According to r2SCAN+rVV10, C17H13AgClN3O4S in No. 2 has an E_above_hull of 283 meV atom⁻¹, a cohesive energy of the solid of 5.05 eV per atom and a theoretical density of 2.06 g/cc.

At the r²SCAN level, In3Al2F9 in R-3c shows an E_above_hull of 95 meV atom⁻¹, a cohesive energy of the solid of 4.51 eV per atom and a theoretical density of 4.26 g/cc.

According to r2SCAN+U+rVV10, NiO2 in No. 166 has an E_above_hull of 173 meV atom⁻¹ and a theoretical density of 4.73 g/cc.

According to r²SCAN, RbMgScO3 in No. 63 has an E_above_hull of 33 meV atom⁻¹, a cohesive energy of the solid of 5.42 eV per atom and a theoretical density of 3.99 g/cc.

According to r²SCAN, Rb3ReBr2F6 in No. 12 has an E_above_hull of 72 meV atom⁻¹, a cohesive energy of the solid of 3.84 eV per atom, a theoretical density of 3.42 g/cc and a formation energy per atom including spin-orbit coupling of -2.363 eV per atom.

According to r2SCAN+rVV10, C6H12O2N2 in P-1 has an E_above_hull of 61 meV atom⁻¹, a cohesive energy of the solid of 4.47 eV per atom and a theoretical density of 1.45 g/cc.

According to r²SCAN, Cs2TiF7 in No. 15 has an E_above_hull of 91 meV atom⁻¹, a cohesive energy of the solid of 4.33 eV per atom and a theoretical density of 4.05 g/cc.

According to r²SCAN, Ba2NpTaO6 in No. 12 has an E_above_hull of 2 meV atom⁻¹, a cohesive energy of the solid of 6.65 eV per atom, a theoretical density of 8.28 g/cc and a formation energy per atom including spin-orbit coupling of -3.287 eV per atom.

At the r2SCAN+rVV10 level, La3Ge2S8I in No. 15 shows an E_above_hull of 0.0 meV atom⁻¹, a cohesive energy of the solid of 4.97 eV per atom, a theoretical density of 4.46 g/cc and a formation energy per atom including spin-orbit coupling of -1.620 eV per atom. Measurements on La3Ge2S8I (phase not stated) find a density of 4.467 g/cm³ (calculated from X-ray cell).

According to r2SCAN+rVV10, SrSnSe2 in No. 11 has an E_above_hull of 41 meV atom⁻¹, a cohesive energy of the solid of 4.10 eV per atom, a theoretical density of 5.18 g/cc and a formation energy per atom including spin-orbit coupling of -1.385 eV per atom.

At the r2SCAN+U level, MgCoMnF6 in No. 163 shows an E_above_hull of 19 meV atom⁻¹ and a theoretical density of 3.95 g/cc.

At the r2SCAN+rVV10 level, KLiWS4 in P21/m shows an E_above_hull of 65 meV atom⁻¹, a cohesive energy of the solid of 4.34 eV per atom, a theoretical density of 3.36 g/cc and a formation energy per atom including spin-orbit coupling of -1.015 eV per atom.

According to r2SCAN+rVV10, CH10AlFN2O6P2 in No. 63 has an E_above_hull of 0.0 meV atom⁻¹, a cohesive energy of the solid of 4.46 eV per atom and a theoretical density of 1.97 g/cc.

At the r²SCAN level, Rb3EuV2O8 in No. 164 shows an E_above_hull of 0.0 meV atom⁻¹, a cohesive energy of the solid of 5.26 eV per atom and a theoretical density of 4.24 g/cc.

According to r2SCAN+rVV10, C12H14Cl2Te in No. 2 has an E_above_hull of 174 meV atom⁻¹, a cohesive energy of the solid of 4.55 eV per atom, a theoretical density of 1.81 g/cc and a formation energy per atom including spin-orbit coupling of -0.050 eV per atom.

According to r2SCAN+rVV10, N2TeSe2 in No. 12 has an E_above_hull of 33 meV atom⁻¹, a cohesive energy of the solid of 3.49 eV per atom, a theoretical density of 4.03 g/cc and a formation energy per atom including spin-orbit coupling of 0.013 eV per atom.